According to HISS, the Nb-Ru compound Nb2Ru in P-3m1, #164 has a unit cell volume (Z = 2) of 96.36 Å³ and a volume per atom of 16.06 Å³.
According to PBEsol, NaKSeS in P3m1, #156 has a unit cell volume (4 atoms) of 111.2 Å³.
At the r2SCAN+SOC level, the Pt-Ag-Ga compound Pt2AgGa in P4/mmm, #123 shows a conventional cell volume of 61.45 Å³, a number of atoms in the cell of 4 and a volume per atom of 15.36 Å³.
At the r2SCAN+D3(BJ) level, the gallium aluminum selenide GaAl2Se3 in C2/m, #12 shows a cell volume (Z = 4) of 599.2 Å³ and a volume per atom of 24.97 Å³.
According to HSE06+D3, GaSeCl in Pmn2_1, #31 has a conventional cell volume (Z = 2) of 150.9 Å³.
At the PBE level, the radium thorium gold silicide RaTh2Au2Si4 in P-6m2, #187 shows a unit cell volume of 214.4 Å³ and a number of atoms in the cell of 9.
According to SCAN+rVV10, TiS2 in P21/c has a volume of the conventional unit cell (Z = 4) of 212.4 Å³.
According to HSE06, the zinc lead sulfide ZnPb3S4 in C2/m, #12 (remark: doubtful: it relaxed to a cell whose proportions differ from the given one's by over 8%) has a conventional cell volume (16 atoms) of 416.6 Å³.
According to rev-vdW-DF2, ZrSn2S4Se2 in Cm, #8 has a cell volume V of 442.0 Å³, a number of atoms in the cell of 18 and a volume per atom of 24.55 Å³.
According to PBEsol, the hafnium tantalum silicide HfTa3Si4 in Pmmm, #47 has a conventional cell volume (Z = 1) of 126.1 Å³.
At the MACE-MPA-0 (machine-learned potential) level, Cd3Pb3S5Se in P3m1 shows a unit cell volume of 374.2 Å³ and a number of atoms in the cell of 12.
According to PBEsol, K3Lu3SeS5 in P31m, #157 has a volume of the unit cell (12 atoms) of 297.6 Å³ and a volume per atom of 24.80 Å³.
According to PET-OMAD-S (machine-learned potential), beryllium sulfate (BeSO4) in I-4, #82 has a unit cell volume (Z = 2) of 143.2 Å³ and a volume per atom of 11.94 Å³.
According to HSE06, Ti2GeO5 in Pmmn has a cell volume of 198.4 Å³, a number of formula units Z of 2 and a volume per atom of 12.40 Å³.
At the PBEsol level, ruthenium sesquisilicide (Ru2Si3) in P-3m1, #164 shows a unit cell volume of 69.96 Å³ and a number of atoms in the cell of 5.
According to SevenNet-l3i5 (machine-learned potential), the vanadium manganese nitride VMn3N in Pm-3m, #221 has a conventional cell volume (5 atoms) of 50.84 Å³.
According to PBEsol, the lanthanum nickel germanide LaNiGe3 in I4mm, #107 has a unit cell volume (10 atoms) of 183.2 Å³.
At the r2SCAN level, the zirconium aluminum boride Zr2AlB6 in R-3m, #166 shows a unit-cell volume (hexagonal axes, 27 atoms) of 264.6 Å³.
At the Stillinger-Weber (force field) level, zinc sulfide (ZnS) in P3m1, #156 shows a cell volume (16 atoms) of 316.0 Å³.
At the MACE-MPA-0 (machine-learned potential) level, the Ba-Zn-Pb compound BaZnPb2 in I4/mmm, #139 shows a volume of the conventional unit cell (Z = 4) of 499.5 Å³ and a volume per atom of 31.22 Å³.
At the HSE06 level, SnGe2SiSe8 in P2, #3 shows a unit cell volume of 352.1 Å³ and a number of formula units Z of 1.
At the PBEsol level, the barium strontium cadmium oxide BaSrCd4O6 in C2/m, #12 shows a volume of the conventional unit cell of 351.9 Å³ and a number of atoms in the cell of 24.
According to HSE06, the rubidium scandium sulfide RbScS2 in R3m, #160 has a volume of the conventional unit cell (hexagonal axes) of 292.7 Å³, a number of formula units Z of 3 and a volume per atom of 24.39 Å³.
According to PBE, the molybdenum manganese nitride MoMnN in C2/c, #15 has a volume of the conventional unit cell (Z = 4) of 133.2 Å³.